| Compound | Symmetry | Case | Functional | Lattice thermal conductivity [W/(m K)] | Isotopically pure lattice thermal conductivity [W/(m K)] | Lattice thermal conductivity in 100 nm grains [W/(m K)] | Lattice thermal diffusivity [mm²/s] | Isochoric heat capacity [MJ/(m³ K)] | Heat capacity weighted anharmonic linewidth percent of frequency |
|---|---|---|---|---|---|---|---|---|---|
| Mg₈B₅N₁₀I | Imma, orthorhombic | at a temperature of 300 K | r2SCAN | 8.4 | 8.6 | 5.5 | 4.5 | 1.87 | 0.78 |
| bismuth aluminum sulfide BiAlS₃ | P2₁/c, monoclinic | at a temperature of 600 K | r²SCAN+rVV10 | 0.98 | 0.99 | 0.82 | 0.58 | 1.70 | 5.7 |